Formula, Symmetry, Method, Specific heat at constant volume at 298 K [J g⁻¹ K⁻¹]
CuScS2, Pnma, r2SCAN meta-GGA, 0.526
SiO2, P21/c, r2SCAN meta-GGA, 0.734